{"formula": "strontium zirconium oxide Sr6ZrO8", "sg": "Fm-3m, no. 225", "case": "(111) slab", "xc": "r2SCAN meta-GGA", "remark": "on (111), C next to Sr, H to O and Sr", "r2SCAN E_act for CH4_ads dissociation [eV]": 0.42, "E_TS(CH4 dissociation, r²SCAN) [eV]": 0.13}